Crystal, Space group, Theory, Result
černýite (copper cadmium tin sulphide), -, LDA, unit cell volume (16 atoms) 323.5 Å³; volume per atom 20.22 Å³
GaPbY, F-43m, PET-OMAD-S (machine-learned potential), unit cell volume 322.2 Å³; number of atoms in the cell 12